Computed values

Calculations on orthorhombic Ba$_{3}$Ti$_{2}$SnO$_{9}$ [Amm2] with rigid-ion Morse (force field) (remark: doubtful) yield a unit cell volume of 396.6 Å³ and a number of formula units Z of 2. With DFT (r2SCAN), we obtain for half-Heusler ZrCoBi a unit cell volume (12 atoms) of 236.5 Å³. Calculations on trigonal TlRuCrO$_{6}$ [P$\bar{3}$1m] with DFT (r2SCAN) yield a unit cell volume of 210.7 Å³, a number of atoms in the cell of 18 and a volume per atom of 11.70 Å³. With PBE+D3(BJ), we obtain for orthorhombic ordered Ga$_{0.5}$Al$_{0.5}$PN$_{2}$ [Pmm2] a unit cell volume (8 atoms) of 88.26 Å³. With PET-OMat-S (machine-learned potential), we obtain for luzonite-type InGa$_{3}$As$_{4}$ a unit cell volume of 202.1 Å³, a number of formula units Z of 1 and a volume per atom of 25.26 Å³. With DFT-PBEsol, we obtain for PdAg2 [C2/m] a unit cell volume of 189.9 Å³ and a number of atoms in the cell of 12. Calculations on orthorhombic ordered Cs$_{0.25}$K$_{0.5}$Li$_{0.25}$Cl [Cmmm] with hybrid DFT (HSE06) yield a unit cell volume of 483.2 Å³ and a number of atoms in the cell of 16. Calculations on Zn5CrSn5N12 [Pc] with DFT (r2SCAN) yield a unit cell volume (46 atoms) of 626.1 Å³ and a volume per atom of 13.61 Å³. With PET-OMat-S (machine-learned potential), we obtain for tetragonal Ca$_{3}$Pd$_{2}$Ag [P4/mmm] a unit cell volume (6 atoms) of 140.5 Å³. With PET-MAD-S 1.6 (machine-learned potential), we obtain for monoclinic Ta$_{2}$VC$_{3}$ [C2/c] a unit cell volume of 251.2 Å³, a number of formula units Z of 4 and a volume per atom of 10.47 Å³. With r2SCAN+rVV10, we obtain for hexagonal Sr$_{3}$Ni$_{7}$Si$_{4}$ [P6$_{3}$/mmc] a unit cell volume of 476.0 Å³ and a number of atoms in the cell of 28. With DFT (r2SCAN), we obtain for hexagonal Ba$_{13}$Ta$_{16}$O$_{48}$ [P$\bar{6}$m2] a unit cell volume of 1166 Å³ and a number of formula units Z of 1. With DFT (r2SCAN), we obtain for orthorhombic CrRuAs [Pnma] a unit cell volume of 178.1 Å³ and a number of formula units Z of 4. Calculations on SiSn [P-6m2] with SOGGA11 yield a unit cell volume (4 atoms) of 108.2 Å³ and a volume per atom of 27.05 Å³. Calculations on tetragonal Mn$_{3}$SiN$_{4}$ [I$\bar{4}$2m] with DFT (r2SCAN) yield a unit cell volume (16 atoms) of 173.4 Å³. Calculations on cubic iridium [Fd$\bar{3}$m] with optB88-vdW yield a unit cell volume (24 atoms) of 378.7 Å³. Calculations on ZrSiO4 [I41/amd] with r2SCAN0 yield a unit cell volume (Z = 4) of 258.2 Å³ and a volume per atom of 10.76 Å³. With r2SCAN+rVV10, we obtain for monoclinic Sn$_{2}$SbO$_{6}$ [P2$_{1}$/c] a unit cell volume of 883.4 Å³, a number of atoms in the cell of 72 and a volume per atom of 12.27 Å³. With PET-OMat-S (machine-learned potential), we obtain for monoclinic Hf$_{7}$ZrAl$_{4}$ [Cm] a unit cell volume of 492.2 Å³ and a number of formula units Z of 2. With DFT (r2SCAN), we obtain for CaNi2Zn3 [P6/mmm] a unit cell volume (6 atoms) of 92.22 Å³. Calculations on 2H-gallium monophosphide with PBE+D2 yield a unit cell volume of 79.45 Å³ and a number of formula units Z of 2. With DFT (LDA), we obtain for Pb3BrI5 [P3m1] a unit cell volume of 345.9 Å³ and a number of atoms in the cell of 9. With PET-OMAD-S (machine-learned potential), we obtain for tetragonal Rh$_{5}$Cu [P4/mmm] a unit cell volume (6 atoms) of 79.06 Å³. Calculations on monoclinic ordered BiSbSe$_{0.5}$Te$_{2.5}$ [P2/m] with PET-OMat-S+D3(BJ) (machine-learned potential) yield a unit cell volume (10 atoms) of 318.1 Å³. With vdW-DF2, we obtain for triclinic WOI$_{4}$ [P$\bar{1}$] a unit cell volume of 211.6 Å³, a number of atoms in the cell of 6 and a volume per atom of 35.26 Å³. Calculations on tetragonal MgNiP [P4/nmm] with PET-OMAD-S (machine-learned potential) yield a unit cell volume of 83.54 Å³ and a number of atoms in the cell of 6. Calculations on cubic Nb$_{2}$MoRu [Fm$\bar{3}$m] with r2SCAN+rVV10+SOC yield a unit cell volume of 257.0 Å³ and a number of formula units Z of 4. Calculations on rhombohedral MnWF$_{6}$ [R$\bar{3}$] with PET-OMat-S (machine-learned potential) yield a unit cell volume (hexagonal axes, 24 atoms) of 399.9 Å³ and a volume per atom of 16.66 Å³. Calculations on orthorhombic carborundum [Cmmm] with rev-vdW-DF2 yield a unit cell volume of 116.5 Å³, a number of formula units Z of 4 and a volume per atom of 14.56 Å³. Calculations on MgNb2N3 [P63/mcm] with DFT (r2SCAN) yield a unit cell volume (Z = 4) of 247.2 Å³. With r2SCAN+rVV10, we obtain for monoclinic ScIn$_{3}$Se$_{6}$ [Pm] a unit cell volume (10 atoms) of 269.6 Å³ and a volume per atom of 26.96 Å³. Calculations on C15 ScCo$_{2}$ with DFT (r2SCAN) yield a unit cell volume (Z = 8) of 327.8 Å³ and a volume per atom of 13.66 Å³.